Calculated properties

With r²SCAN+U, we obtain for trigonal sodium manganese chromium fluoride NaMnCrF$_{6}$ (P321) a volume of the conventional unit cell of 338.0 Å³ and a number of atoms in the cell of 27.

With HSE06+D3, we obtain for monoclinic TeAsI (P2$_{1}$/m) a volume of the conventional unit cell of 199.4 Å³ and a number of atoms in the cell of 6.

Calculations on monoclinic W$_{2}$Mo$_{2}$Te$_{7}$Se (Pm) with r²SCAN+rVV10 yield a volume of the conventional unit cell of 302.6 Å³, a number of formula units Z of 1 and a volume per atom of 25.22 Å³.

Calculations on tetragonal intermetallic Hf$_{2}$Au (I4/mmm) with DFT-r2SCAN yield a volume of the conventional unit cell of 121.0 Å³ and a number of atoms in the cell of 6.